Sn<sub>2</sub>HfGeN<sub>4</sub> [Cm] by GGA-PBEsol → minimum optical phonon frequency ω<sub>min</sub> at the Γ point (imaginary modes negative) 79.92 1/cm
MgZr<sub>2</sub>Pd<sub>3</sub> [P4/mmm] by r2SCAN meta-GGA → atomic volume 17.8 Å³/atom
La<sub>3</sub>NiAl<sub>5</sub> [P-62m] by r2SCAN meta-GGA → La 5d partial density of states at the Fermi level per eV per La atom 0.68, La 4f partial density of states at the Fermi level per eV per La atom 0.058, Ni 3d partial density of states at the Fermi level per eV per Ni atom 0.29, Al 3p partial density of states at the Fermi level per eV per Al atom 0.37
CsSiH<sub>5</sub> [Imma] by r2SCAN meta-GGA → energy offset between the first and second valence bands 0.24 eV
Cu<sub>2</sub>Fe<sub>3</sub>Ti(PO<sub>4</sub>)<sub>6</sub> [P1] by r²SCAN+U → E<sub>f</sub> -2.16 eV/atom
TiSbS3 [Pnma] by r²SCAN+rVV10 → EFG V<sub>zz</sub> (Ti) -3.79 ×10²¹ V/m², asymmetry parameter of the electric field gradient at Ti 0.06, Ti quadrupolar coupling constant C<sub>Q</sub> (absolute value) 22.6 MHz, max. NQR freq. (Ti) 4.84 MHz, EFG V<sub>zz</sub> (Sb) -22.4 ×10²¹ V/m², asymmetry parameter of the electric field gradient at Sb 0.25
Mg<sub>2</sub>TeS [P3m1], F on the S site, growth conditions most conducive to defect formation by r²SCAN+rVV10 with HSE06 band edges → charge-state +1 formation energy (E<sub>F</sub> at the VB maximum) -0.38 eV, charge-state 0 formation energy (E<sub>F</sub> at the VB maximum) 1.60 eV, charge-state -1 formation energy (E<sub>F</sub> at the VB maximum) 3.65 eV
Hg3Se2Cl2 [I213], Se vacancy by HSE06 hybrid DFT → (0/+2) transition level above the valence band 1.69 eV, (0/+2) transition level below the conduction band 1.20 eV, (−2/0) transition level above the valence band 2.69 eV, (−2/0) transition level below the conduction band 0.20 eV